First-principles data

At the r²SCAN + spin-orbit coupling level, electrons in pyrite-type PtSb2 (space group Pa-3) (remark: The undoped crystal's own electrons and holes change the coefficient by 10 μV/K or more up to 10¹⁹ per cm³ at 300 K, up to 10²⁰ at 600 K and up to 10²⁰ at 900 K, and the second set's often at heavier doping and lower temperature too. Those values, of which some even have their sign reversed, hang on the gap, and on giving electrons and holes the same relaxation time. HSE06 gives these bands a gap of 0.11 eV) shows a maximum power factor per unit relaxation time (PF/τ) at 300 K of 13 ×10¹⁰ W/(m K² s), a maximum power factor per unit relaxation time (PF/τ) at 600 K of 41 ×10¹⁰ W/(m K² s) and a maximum power factor per unit relaxation time (PF/τ) at 900 K of 75 ×10¹⁰ W/(m K² s).

According to r2SCAN meta-GGA, LiCa4In3 (space group Im-3m) has a density of 3.74 g cm⁻³, a ΔE vs. competing phases of -7 meV atom⁻¹, a cohesive energy Ec of 2.63 eV per atom and a total DOS at the Fermi energy of 0.31 per eV per atom.

According to r2SCAN meta-GGA, Ta2Ni2Ru (space group P4/mbm) has a volume of 14.0 A^3/atom.

According to r2SCAN meta-GGA, Ca on BeTe(110) has an energy per unit interface area of -3.48 J/m^2.

At the HSE06 hybrid DFT level, BaAgPuS3 (space group Cmcm) shows a calculated minimum vertical gap between the valence and conduction bands of 1.83 eV.

At the HSE06 hybrid DFT level, zinc telluride (space group P6422) (uniaxial [0001] strain of +2.25%, laterally clamped) shows a calculated smallest direct gap of 1.324 eV, an energy relative to the unstrained structure of 3.774 meV atom⁻¹ and a uniaxial tensile stress (negative in compression) of 2.029 GPa. Experimentally, unstrained ZnTe (F-43m) has a band gap of 2.26 eV (298 K).

At the r²SCAN with the gap of HSE06, with independent particles level, ordered GeSb0.5As1.5 (space group Pbam) (gap: HSE06, wavelength: 365, period: 100, width: 30, height: 150) shows a real part of the film's complex refractive index at 365 nm of 4.01 and a film extinction coefficient at 365 nm of 2.12.

At the PBEsol+DMFT level, Zr3V3Ir2 (space group Pmm2) shows a largest persistent d-electron local moment in the paramagnet of 0.390 μ_B, a maximum short-time (τ = 0) d-shell moment of 1.978 μ_B and a m*/m_band of 1.235.